Computed values

When As3 Mn1 S6 Tl1 [P31c] is calculated with r²SCAN shifted to the HSE06 gap, the calculated absorption onset energy minus bandgap is 0.07 eV, the absorption threshold for vertical transitions at α = 10 μm⁻¹ is 2.82 eV, the 589 nm absorption coefficient due to k-conserving transitions is 0.00 per μm and the maximum theoretical PV efficiency for a 0.5-micrometer-thick absorber (direct absorption only) is 11.4 %.

When KCaSb [P4/nmm] is calculated with r2SCAN meta-GGA, the mass per unit volume is 2.834 g/cm3, the average nearest-neighbour interatomic distance is 3.287 angstrom, the cell length a is 5.334 angstrom, the unit cell dimension c is 8.275 angstrom and the average Sb-site bond length (5 nearest neighbors) is 3.236 angstrom.

When HfTcSi₂ (hafnium technetium silicide) [Pbam] is calculated with r2SCAN meta-GGA, the cell volume per atom is 15.3 Å^3/atom.

We ran DFT (PBEsol) on K₂LiSb (potassium lithium antimonide) [Cmcm] and found that its enthalpy of formation is -0.47 eV/atom.

When Am1 B4 O8 [C2/c] is calculated with r2SCAN meta-GGA, the nearest-neighbour bond length d(B–O) is 1.43 angstrom and the nearest-neighbour bond length d(Am–O) is 2.28 angstrom.

When Mg₂ZrRh intermetallic [I4/mmm] is calculated with r2SCAN meta-GGA, the EFG tensor eigenvalue V_zz for Zr is -0.11 ×10²¹ V/m², the EFG asymmetry parameter η at the Zr site is 0.00, the Zr NQCC (absolute value) is 0.483 MHz, the highest Zr NQR frequency is 0.145 MHz, the EFG tensor eigenvalue V_zz for Rh is -1.76 ×10²¹ V/m² and the EFG asymmetry parameter η at the Rh site is 0.00.

When CoRh2Al4 [P4/mmm] is calculated with r2SCAN meta-GGA (remark: metallic, and in good metals electrons carry most of the heat), the Pugh's ratio B/G is 2.16, the P-wave velocity V_P is 6.43 km/s, the transverse sound velocity is 3.44 km/s, the mean sound speed is 3.84 km/s, the Debye temperature is 473 K and the amorphous limit of the lattice thermal conductivity is 1.3 W/mK.

When P4/nmm BaHfN2(001) on Fd-3m MgAl2O4(100) is calculated with r²SCAN+rVV10, the minimum interfacial distance is 1.83 angstrom.

When Ca₄PdPt intermetallic [C2/c] is calculated with r2SCAN meta-GGA, the R at λ = 450 nm is 37 %, the R at λ = 550 nm is 63 %, the R at λ = 633 nm is 66 % and the R at λ = 650 nm is 66 %.

We ran DFT (PBEsol) on MoCr₂Al intermetallic [Fm-3m] and found that its min. optical phonon freq. at Γ (imag. as negative) is 207.8 cm^-1.

We ran r2SCAN meta-GGA on RbV5S8 [Cm] (remark: may be too low, without LO-TO splitting) and found that its phonon cutoff frequency is 410 cm^-1.

When a C-on-N substitution in antiperovskite Ca₃BiN [Pm-3m] is calculated with r²SCAN with HSE06 band edges, the 300 K emission peak width (FWHM) for capture of a VBM hole by the -1 charge state is 0.29 eV.

We ran HSE06 hybrid DFT on Cr1 O1 P1 Si1 [Pmc2₁] (↑↑↓↓ spin order) and found that its maximum spin magnetic moment on a single atom is 4.000 Bohr magnetons.

We ran PET-MAD-S 1.6 (machine-learned potential) on a Ta-on-Nb substitution (15-fold site) in Nb₆Zn₇ intermetallic [R-3m] (substituted fraction x = 1/24) and found that its energy of substitution is 0.03 eV.

When a N-on-O substitution in Li₂W₂O₇ (lithium tungsten oxide) [P-1] (2i position, fractional coordinates 0.05, 0.11, 0.63) is calculated with HSE06 hybrid DFT, the (0/1-) charge transition level above the VBM is 2.31 eV and the (0/1-) charge transition level below the CBM is 2.80 eV.

We ran HSE06 hybrid DFT on a missing P atom in Nb2 P1 S10 [P2₁2₁2] and found that its (0/1-) charge transition level above the VBM is 1.16 eV and its (0/1-) charge transition level below the CBM is 1.20 eV.

We ran r2SCAN meta-GGA on SrCu₂ZnGa intermetallic [Imm2] and found that its nearest-neighbour bond length d(Cu–Ga) is 2.45 angstrom, its closest Cu–Cu contact distance is 2.49 angstrom, its nearest-neighbour bond length d(Cu–Zn) is 2.51 angstrom and its nearest-neighbour bond length d(Sr–Zn) is 3.28 angstrom.

When SnS₂ (tin sulfide) [I-42d] is calculated with WC, the reciprocal of the direction-averaged inverse hole effective mass is 0.629 m0.

We ran PBEsol, Reuss's bound at 300 K, on the crystal relaxed again in that on rock salt YbS and found that its bulk modulus is 68 GPa. As measured, YbS (Fm-3m) has a bulk modulus of 72 GPa (298 K).

We ran HSE06 hybrid DFT on Li2UGeTe4 [P2/m] and found that its calculated min. direct gap is 1.06 eV.

When n-type carriers in As2 Ba1 Ga2 O7 [R32] is calculated with r²SCAN + spin-orbit coupling, the thermopower at 600 K for a doping level of 1e+18 cm⁻³ is -728 μV/K, the thermopower at 600 K for a doping level of 1e+19 cm⁻³ is -530 μV/K, the thermopower at 600 K for a doping level of 1e+20 cm⁻³ is -331 μV/K and the thermopower at 600 K for a doping level of 1e+21 cm⁻³ is -134 μV/K.

When NiIr₂ intermetallic [Pnma] is calculated with r2SCAN meta-GGA, the bulk modulus is 303 GPa.

When Pd1 Se4 Te2 [Cmmm] is calculated with r²SCAN+rVV10, the perceptual lightness L* is 89, the redness (a*) is 1, the colour coordinate b* is 2 and the CIELAB chroma is 3.

When LiCa₂Br₅ (lithium calcium bromide) [Cmcm] is calculated with r²SCAN+rVV10, the E_hull is 64 meV/atom, the atomization energy per atom is 3.78 eV/atom and the mass per unit volume is 3.09 g/cm3.

We ran r²SCAN+U shifted to the HSE06 gap on Sr₁₈Ni₁₃O₄₂ (strontium nickel oxide) [P1] and found that its calculated absorption onset energy minus bandgap is 0.36 eV, its absorption threshold for vertical transitions at α = 10 μm⁻¹ is 3.07 eV, its 589 nm absorption coefficient due to k-conserving transitions is 0.00 per μm and its maximum theoretical PV efficiency for a 0.5-micrometer-thick absorber (direct absorption only) is 9.9 %.

We ran r2SCAN meta-GGA on Mg₅Pd₆Ga intermetallic [Immm] and found that its cell volume per atom is 15.4 Å^3/atom.

When Br1 H1 O1 Ra1 [Pnma] is calculated with r2SCAN meta-GGA, the E_hull is 0.0 meV/atom, the atomization energy per atom is 4.14 eV/atom, the mass per unit volume is 5.69 g/cm3 and the ΔE_f with SOC is -2.148 eV/atom.

When α-FeSi₂ in contact with AlGaAs₂(110) is calculated with r2SCAN meta-GGA, the γ_int is 1.80 J/m².

When Ca₃BiN(100) deposited on LaP(100) is calculated with r²SCAN+rVV10, the ideal work of separation (W_sep) is 1.09 J/m² and the minimum interfacial distance is 2.34 angstrom.

We ran r²SCAN+rVV10 on Rb2PuI2Br4 [C2/m] and found that its hole effective mass at 21 degrees from the direction perpendicular to the ab plane is 1.1 m0 and its hole effective mass along b is 4.6 m0.

We ran rVV10 on O3 Pd1 Se1 [P2₁/m] (under biaxial strain of -0.8% in the (001) plane) and found that its E_strained − E_unstrained is 0.125 meV/atom and its average in-plane stress (σ_xx + σ_yy)/2 (tensile > 0) is -0.159 GPa.

When Mn₂RhAuN (manganese rhodium gold nitride) [P4/mmm] is calculated with r2SCAN meta-GGA, the Drude plasma energy ħΩ_p is 3.43 eV, the rms Fermi velocity ⟨v_F²⟩^(1/2) is 3.78 ×10⁵ m/s, the λ × ρ_0 is 17.9 ×10⁻¹⁶ Ω m², the ω_p,min is 2.78 eV, the largest intraband plasma frequency is 4.46 eV and the ρ_0λ along the best axis is 12.0 ×10⁻¹⁶ Ω m².